First-principles data

## ZrTi2N3 [P-3m1]
r2SCAN meta-GGA results
cell volume: 62.28 Å³
number of formula units Z: 1
volume per atom: 10.38 Å³